Computed values

Ca3(BO3)P (space group P63/mmc) by HSE06 -> lattice thermal conductivity along the a axis at 300 K from the Boltzmann transport equation with HSE06 2.89 W m⁻¹ K⁻¹, κL along b at 300 K (BTE, HSE06) 2.89 W m⁻¹ K⁻¹, BTE-predicted c-direction phonon thermal conductivity κph at 300 K in HSE06 3.37 W m⁻¹ K⁻¹, phonon mean free path at which the normalized cumulative κL reaches 0.5 (BTE with HSE06, T = 300 K) 14.1 nm, mean phonon thermal conductivity κph at 300 K for isotopically pure material (Boltzmann transport, HSE06) 3.10 W m⁻¹ K⁻¹, four-phonon scattering rate normalized to the total rate for heat-carrying phonons at 300 K (BTE at the HSE06 level) 11.5 %